DFT results

hcp iron, +2.25% shear strain between [0001] and [1-100]; MEAM (force field); min. optical phonon freq. at Γ (imag. as negative): 125.8 1/cm
ScCu12 [I4/mmm]; r²SCAN; mean Bader atomic volume of scandium: 11.4 Å^3; mean Bader atomic volume of copper: 12.6 Å^3
C₃H₄KN₇O [P2₁]; r2SCAN+rVV10; C46: 4.3 GPa
titanium dioxide [I4₁/amd], temperature: 300; Boltzmann equation in PET-MAD, on a structure that the potential relaxed and DFT didn't; direction-averaged lattice thermal conductivity at 300 K from the phonon BTE with a machine-learning interatomic potential: 8.26 W/mK; lattice thermal conductivity along the most conductive direction at 300 K from the Boltzmann transport equation with a machine-learned potential: 9.99 W/mK; phonon thermal conductivity κ_ph in the direction where it is lowest, from the Boltzmann equation with an ML potential at 300 K: 4.79 W/mK; max/min LTC anisotropy at 300 K (MLIP-BTE): 2.09; κ_L,avg (300 K, isotopically pure, BTE, MLIP): 8.28 W/mK; MLIP-BTE average phonon linewidth normalized by frequency at 300 K: 4.60 %; vs expt.: TiO2 (tetragonal): thermal conductivity = 8.3 W/(m K)